First-principles data

1. BaSrZn2O2Se2 [P3m1], Cr on Zn's site, site 1c at 2/3 1/3 0.77: r2SCAN with HSE06 band edges (remark: further charges may be stable) no. of unpaired electrons for defect charge +2 2, no. of unpaired electrons for defect charge +1 3, no. of unpaired electrons for defect charge 0 4, no. of unpaired electrons for defect charge -1 5
2. LaSbO$_4$ [C2/c]: DFT-r2SCAN single-crystal elastic constant C44 75.3 GPa, single-crystal elastic constant C55 70.2 GPa, single-crystal elastic constant C66 57.0 GPa, single-crystal elastic constant C15 -0.4 GPa, single-crystal elastic constant C25 -0.5 GPa, single-crystal elastic constant C35 -26.3 GPa
3. zinc-blende ZnPo (110) surface: r2SCAN+rVV10 surface ionization potential (IP) 4.88 eV
4. Ba$_2$La$_3$S$_6$ [C2/m]: r2SCAN+rVV10 single-crystal elastic constant C46 13.1 GPa
5. BaMn$_2$O$_3$ [Immm]: r2SCAN+U shifted to the HSE06 gap RI (long-wavelength limit) 2.04, ion-clamped dielectric constant 4.17, 589 nm refractive index 2.10, double refraction at long wavelengths 0.036, birefringence at 589 nm 0.039, Abbe value 24
6. SrCa$_6$Ag$_2$ [C2/m]: DFT-r2SCAN real part of the dielectric constant at a wavelength of 633 nm -9.3, imaginary dielectric function ε$_2$(633 nm) 4.8
7. CaMg$_3$Pd [Cmmm]: DFT-r2SCAN average Bader volume of Ca 16.8 Å^3, average Bader volume of Mg 16.9 Å^3, average Bader volume of Pd 49.0 Å^3
8. PaNp5S6 [C2/m]: DFT-r2SCAN enthalpy of formation -2.02 eV per atom